| Formula | Functional | Electron barrier from the first layer into the second [eV] | Theoretical first layer's gap [eV] | Theoretical second layer's gap [eV] |
|---|---|---|---|---|
| β-AlGaO3/β-Al0.25In0.25Ga1.5O3 interface, (−201) orientation, at the in-plane lattice constant of β-Ga2O3 | a dielectric-dependent hybrid+SOC | -0.700 | 6.054 | 5.051 |